First-principles data

monoclinic BaSeTe (Cc)
functional: MACE-MPA-0 (machine-learned potential)
unit-cell volume: 465.2 Å³
number of atoms in the cell: 12

KNaH4N2 (Pm)
functional: PET-OMAD-S (machine-learned potential)
unit cell volume (8 atoms): 94.61 Å³

orthorhombic IrMo2Ni (Pmmm)
functional: r²SCAN+rVV10
volume of the unit cell: 55.20 Å³
number of atoms in the cell: 4

CoNbS4 (P-6m2)
functional: PBE+D3(BJ)
unit cell volume: 102.7 Å³
number of atoms in the cell: 6

rhombohedral Hg3Se4Zn (R3m)
functional: MACE-MPA-0 (machine-learned potential)
conventional cell volume (hexagonal axes): 698.5 Å³
number of atoms in the cell: 24

rhombohedral HgO2Zn (R-3m)
functional: DFT (r2SCAN)
cell volume V (hexagonal axes): 161.4 Å³
number of formula units Z: 3

tetragonal CoCsF4Li (P4/mmm)
functional: r²SCAN+rVV10
volume of the unit cell (7 atoms): 109.5 Å³
volume per atom: 15.65 Å³

tetragonal AsKNa2O4 (I-42m)
functional: rMS-RPBEl
unit cell volume: 263.9 Å³
number of formula units Z: 2

hexagonal AgInSn (P6_3mc)
functional: r²SCAN+rVV10
volume of the unit cell (6 atoms): 143.7 Å³

orthorhombic Ge2SeTe (Pmn2_1)
functional: rev-vdW-DF2
unit cell volume: 208.5 Å³
number of formula units Z: 2
volume per atom: 26.06 Å³

Tl3Bi3PuS8 (R-3m)
functional: r²SCAN+rVV10
unit cell volume (hexagonal axes): 1265 Å³
number of atoms in the cell: 45

rhombohedral B2SSe (R3m)
functional: r²SCAN+rVV10
unit cell volume (hexagonal axes): 179.5 Å³
number of formula units Z: 3
volume per atom: 14.96 Å³

trigonal AlIr (P3m1)
functional: DFT-PBE
cell volume: 117.0 Å³
number of atoms in the cell: 8
volume per atom: 14.62 Å³

Zn2SSe (R-3m)
functional: PET-MAD-S 1.6 (machine-learned potential)
cell volume V (hexagonal axes): 209.4 Å³
number of formula units Z: 3

rhombohedral Ge2Pb5Sn (R3m)
functional: DFT (r2SCAN)
unit cell volume (hexagonal axes, 24 atoms): 865.4 Å³
volume per atom: 36.06 Å³

rhombohedral I3Ni (R-3)
functional: rVV10
unit cell volume (hexagonal axes): 759.8 Å³
number of atoms in the cell: 24

triclinic Bi2HgSn2 (P-1)
functional: DFT (LDA)
unit-cell volume: 138.1 Å³
number of atoms in the cell: 5
volume per atom: 27.61 Å³

hexagonal GePd3Pt3Si2 (P-6)
functional: DFT-PBEsol
unit-cell volume: 130.1 Å³
number of atoms in the cell: 9

tetragonal Hg3La2Sr (P4/mmm)
functional: DFT (r2SCAN)
cell volume (6 atoms): 181.6 Å³

trigonal Co2P2Ti (P-3m1)
functional: SevenNet-l3i5 (machine-learned potential)
volume of the conventional unit cell: 65.93 Å³
number of formula units Z: 1

monoclinic Cd2Pb2SSeTe2 (Pm)
functional: r²SCAN+rVV10
conventional cell volume: 220.7 Å³
number of atoms in the cell: 8

trigonal Ga3Ge2O14Sr3Ta (P321)
functional: DFT (r2SCAN)
volume of the unit cell (Z = 1): 312.4 Å³
volume per atom: 13.58 Å³

AgTiF6 (P-1)
functional: DFT (r2SCAN)
cell volume: 110.8 Å³
number of atoms in the cell: 8

trigonal Hg2S3Se3Zn4 (P3m1)
functional: DFT (r2SCAN)
cell volume V: 278.8 Å³
number of atoms in the cell: 12